First-principles data

cubic Be4OSe3 (P-43m)
functional: DFT-LDA
unit-cell volume (Z = 1): 108.7 Å³

trigonal Cd2S2SnTe (P3m1)
functional: PET-MAD-S 1.6 (machine-learned potential)
volume of the unit cell: 144.4 Å³
number of atoms in the cell: 6

tetragonal PbS2Zn (I4/mcm)
functional: PET-OMAD-S (machine-learned potential)
unit-cell volume (Z = 4): 324.0 Å³

tetragonal In3NaP2Te2 (P-4m2)
functional: N12
unit-cell volume (Z = 1): 245.4 Å³
volume per atom: 30.68 Å³

hexagonal B10CdNb2O2Ti4 (P-6m2)
functional: DFT (r2SCAN)
unit cell volume (19 atoms): 188.3 Å³

tetragonal Co6MoTa (P4/mmm)
functional: DFT (r2SCAN)
unit cell volume (Z = 1): 91.47 Å³

rock-salt InN (Fm-3m)
functional: DFT (PBE)
unit cell volume (8 atoms): 103.6 Å³

orthorhombic AlLa (Cmcm)
functional: DFT (PBE)
unit cell volume: 235.8 Å³
number of atoms in the cell: 8

Sr2VInAl2S8 (P-42m)
functional: r2SCAN+rVV10
cell volume V: 341.0 Å³
number of formula units Z: 1
volume per atom: 24.36 Å³

orthorhombic B2LaRhRu2 (Pmma)
functional: DFT (r2SCAN)
unit cell volume: 162.6 Å³
number of atoms in the cell: 12

tetragonal AuIn (P4/nmm)
functional: r2SCAN+SOC
unit-cell volume (4 atoms): 86.06 Å³
volume per atom: 21.52 Å³

triclinic GeP4Pd2Si5 (P1)
functional: HISS
unit-cell volume: 204.8 Å³
number of formula units Z: 1
volume per atom: 17.07 Å³

orthorhombic Ag6Ca3In5 (Immm)
functional: DFT (r2SCAN)
cell volume: 644.6 Å³
number of formula units Z: 2
volume per atom: 23.02 Å³

tetragonal As4BeCdSi2 (I-4)
functional: hybrid DFT (HSE06)
unit cell volume: 341.4 Å³
number of formula units Z: 2

perovskite KMgF3 (Pm-3m)
functional: WC
cell volume V: 63.92 Å³
number of formula units Z: 1
volume per atom: 12.78 Å³

rhombohedral ordered In0.5Ga0.5Se (R3m)
functional: r2SCAN+rVV10
unit cell volume (hexagonal axes, 12 atoms): 323.0 Å³
volume per atom: 26.92 Å³

trigonal AuPd2Te6 (P-31m)
functional: HISS+SOC
unit cell volume (9 atoms): 223.8 Å³

FeRh3 (I4/mmm)
functional: DFT (r2SCAN)
unit cell volume: 107.7 Å³
number of formula units Z: 2

cubic As4BF4O6Rb (F-43m)
functional: DFT (r2SCAN)
unit-cell volume: 1128 Å³
number of atoms in the cell: 64

orthorhombic C2Ge2NbSi3 (Amm2)
functional: DFT (r2SCAN)
cell volume V: 252.4 Å³
number of formula units Z: 2

tetragonal BaO2 (I4/mmm)
functional: SevenNet-0+D3(BJ) (machine-learned potential)
volume of the conventional unit cell (6 atoms): 101.9 Å³

tetragonal CaIr2P2 (I4/mmm)
functional: DFT (r2SCAN)
cell volume (Z = 2): 156.4 Å³

TaNb6In (Pm-3)
functional: DFT (PBEsol)
unit-cell volume (Z = 1): 144.2 Å³

Cr3GeC (Cmcm)
functional: DFT (r2SCAN)
cell volume: 236.0 Å³
number of formula units Z: 4

monoclinic AuCl3Rb (C2/m)
functional: HSEsol
unit cell volume (20 atoms): 593.2 Å³

tetragonal Ag8In4Sr (I4/mmm)
functional: DFT (r2SCAN)
cell volume (26 atoms): 542.9 Å³

rhombohedral Mn2NiO6Ti (R3)
functional: r2SCAN+U
cell volume V (hexagonal axes): 300.9 Å³
number of formula units Z: 3

orthorhombic SSe2Zn3 (Imm2)
functional: Stillinger-Weber (force field)
volume of the conventional unit cell: 262.6 Å³
number of formula units Z: 2
volume per atom: 21.88 Å³

tetragonal Hf2O9Pb3Sn (P4/mmm)
functional: MACE-MPA-0 (machine-learned potential)
volume of the conventional unit cell (Z = 1): 213.5 Å³

langasite-type Al3Ca3NbO14Si2
functional: revTPSS
cell volume V (Z = 1): 275.2 Å³
volume per atom: 11.97 Å³

MnNi5 (Cmmm)
functional: PET-OMat-S (machine-learned potential)
cell volume (Z = 2): 133.3 Å³

B1 chromium nitride
functional: PET-OMat-S (machine-learned potential)
remark: not the ground state
cell volume: 70.35 Å³
number of formula units Z: 4
volume per atom: 8.794 Å³